Se_S in MgGa2Se2S2 (R-3m) (in the growth regime where the defect forms most readily) was studied in r2SCAN+rVV10 with HSE06 band edges, where its formation energy with Fermi level at valence band top (charge +1) equals -0.35 eV and its formation energy with Fermi level at valence band top (charge 0) equals 0.04 eV.

Sb on Te's site in RhGeTe3 (R-3) (in the growth that favours it most) was studied in r2SCAN+rVV10 with HSE06 band edges, where its formation energy with Fermi level at valence band top (charge 0) equals 1.22 eV and its formation energy with Fermi level at valence band top (charge -1) equals 1.30 eV.

Within r2SCAN with HSE06 band edges, La_Sr in α-SrAl2O4 (Wyckoff 2a (0.2, 0, 0.03), at the chemical potential limit that most favors the defect) (remark: further charges may be stable) is found to have a formation energy with Fermi level at valence band top (charge +1) of -4.08 eV.

Within r2SCAN with HSE06 band edges, As_i in Ba3(AsO4)2 (R-3m) (in the growth regime where the defect forms most readily) is found to have a formation energy with Fermi level at valence band top (charge +3) of -3.94 eV, a formation energy with Fermi level at valence band top (charge 0) of 4.61 eV, a formation energy with Fermi level at valence band top (charge -1) of 8.09 eV and a formation energy with Fermi level at valence band top (charge -2) of 13.32 eV.

Within r2SCAN with HSE06 band edges, Eu_Bi in Sr2Bi2O2S3 (C2/m) (in the growth regime where the defect forms most readily) is found to have a formation energy with Fermi level at valence band top (charge 0) of 0.60 eV, a formation energy with Fermi level at valence band top (charge -1) of 1.70 eV and a formation energy with Fermi level at valence band top (charge -2) of 3.69 eV.

F_Te in Ba2CaTe3 (P-3m1) (Wyckoff position 2d (1/3, 2/3, 0.86), most favorable growth conditions for the defect) was studied in r2SCAN+rVV10 with HSE06 band edges, where its formation energy with Fermi level at valence band top (charge +1) equals -0.66 eV and its formation energy with Fermi level at valence band top (charge 0) equals 1.48 eV.

P_Si in MgSiO3 orthopyroxene (Wyckoff 8c, x = 0.05, y = 0.73, z = 0.66, in the chemical potential limit that most favors the defect) was studied in r2SCAN with HSE06 band edges, where its formation energy with Fermi level at valence band top (charge +1) equals -3.16 eV, its formation energy with Fermi level at valence band top (charge 0) equals 1.98 eV and its formation energy with Fermi level at valence band top (charge -1) equals 7.77 eV.

In_S in ScInS2 (R-3m) (in the growth regime where the defect forms most readily) was studied in r2SCAN with HSE06 band edges (remark: further charges may be stable), where its formation energy with Fermi level at valence band top (charge +3) equals 0.76 eV, its formation energy with Fermi level at valence band top (charge +2) equals 1.24 eV, its formation energy with Fermi level at valence band top (charge +1) equals 1.60 eV, its formation energy with Fermi level at valence band top (charge 0) equals 2.11 eV, its formation energy with Fermi level at valence band top (charge -1) equals 2.41 eV and its formation energy with Fermi level at valence band top (charge -2) equals 3.17 eV.

Within r2SCAN with HSE06 band edges, interstitial H in Sr6TiO8 (Fm-3m) (in the growth that favours it most) is found to have a formation energy with Fermi level at valence band top (charge +1) of -2.42 eV and a formation energy with Fermi level at valence band top (charge -1) of 4.65 eV.

V_Se in Hg2Cd3SeS4 (I-4m2) (in the growth regime where the defect forms most readily) was studied in r2SCAN+rVV10 with HSE06 band edges (remark: further charges may be stable), where its formation energy with Fermi level at valence band top (charge +2) equals -0.31 eV and its formation energy with Fermi level at valence band top (charge 0) equals 0.80 eV.

Within r2SCAN+rVV10 with HSE06 band edges, Sn_In in In2Te3 (I4_1md) (in the growth regime where the defect forms most readily) is found to have a formation energy with Fermi level at valence band top (charge +1) of -0.10 eV, a formation energy with Fermi level at valence band top (charge 0) of 0.76 eV and a formation energy with Fermi level at valence band top (charge -1) of 1.81 eV.

N_Se in zinc-blende MgSe (in the growth regime where the defect forms most readily) was studied in r2SCAN+rVV10 with HSE06 band edges (remark: further charges may be stable), where its formation energy with Fermi level at valence band top (charge +2) equals 2.46 eV, its formation energy with Fermi level at valence band top (charge +1) equals 2.56 eV, its formation energy with Fermi level at valence band top (charge 0) equals 2.38 eV and its formation energy with Fermi level at valence band top (charge -1) equals 3.50 eV.